Simulation summary

crystal & symmetry & case & method & remark & static dielectric constant κ & measured \\
\hline
LiNbO3-type magnesium titanate & - & under uniaxial strain of -1% in the [11$\bar{2}$0] direction & DFT (PBEsol) & - & 23.3 & unstrained MgTiO3 (R-3): static permittivity 16 \\
beta-Bi$_2$Mo$_2$O$_9$ & - & - & BLYP & - & 41.2 & static permittivity 38 (ceramic, at microwave frequency) \\
Ba2WO3F4 & Cc & - & DFT (r2SCAN) & - & 14.3 & - \\
Bi4Ge3O12 & I-43d & - & r2SCANh & - & 14.7 & static permittivity 16 (cubic, single crystal, clamped) \\
trigonal MgAgCl$_3$ & P$\bar{3}$1m, no. 162 & +1.2% (11$\bar{2}$0) biaxial strain & DFT (PBEsol) & - & 6.7 & - \\
YSc3O6 & R-3 & - & r2SCAN+D3(BJ)-ATM & - & 16.5 & - \\
tetragonal MgLuNO & P4/mmm, no. 123 & - & DFT (PBEsol) & doubtful & 46.4 & - \\
tetragonal Cu$_2$InGaTe$_4$ & I$\bar{4}$, no. 82 & - & DFT (PBEsol) & doubtful & 16.2 & - \\
titanite-type CaGe2O5 & C2/c & - & r2SCAN+D3(BJ) & - & 11.3 & CaGe2O5 (phase not stated): static permittivity 10.9 (ceramic, at 10 GHz) \\
KNaThF6 & P-3 & - & DFT (r2SCAN) & - & 7.5 & - \\
orthorhombic Au$_3$NbSe$_2$Te$_2$ & Cmm2, no. 35 & - & DFT (PBEsol) & doubtful & 10.9 & - \\
monoclinic SrScO(AsO$_4$) & C2/c, no. 15 & - & DFT (r2SCAN) & - & 13.7 & - \\
cubic BN (boron nitride) & F$\bar{4}$3m, no. 216 & - & B3LYP & - & 6.7 & static permittivity 7.1 (zincblende) \\
Sr2AsBr & R-3m, #166 & +3.6% (0001) biaxial strain, out-of-plane dimension fixed & DFT (PBEsol) & doubtful & 16.2 & - \\
PbZnO2 & Pnma & at 8 GPa & DFT (PBEsol) & - & 38.7 & - \\
Ba3GaS4Cl & Pnma & - & r2SCAN and r2SCAN+rVV10 & - & 12.7 & - \\
tetragonal SrCaMo$_2$O$_8$ & I$\bar{4}$m2, no. 119 & - & DFT (r2SCAN) & - & 8.0 & - \\
tetragonal CuZn$_2$AlTe$_4$ & I$\bar{4}$2m, no. 121 & - & r2SCAN+D4 & - & 10.3 & - \\
rhombohedral CsN$_3$ (cesium azide) & R$\bar{3}$m, no. 166 & - & DFT (PBEsol) & - & 5.1 & - \\
trigonal KAcFeH$_6$ & P3m1, no. 156 & - & DFT (PBEsol) & doubtful & 15.3 & - \\
rhombohedral Ba$_3$Bi$_2$Te$_2$S$_4$ & R$\bar{3}$m, no. 166 & - & r2SCAN and r2SCAN+rVV10 & - & 33.0 & - \\
InNbO4 & F-43m & - & DFT (PBEsol) & - & 4.1 & - \\
monoclinic CdC$_5$ONH$_5$Cl$_2$ & C2/c, no. 15 & - & r2SCAN and r2SCAN+rVV10 & - & 5.9 & - \\
orthorhombic Ba$_2$TiGe$_2$O$_8$ (barium titanium germanate) & Cmm2, no. 35 & - & r2SCAN+D4 & - & 19.9 & - \\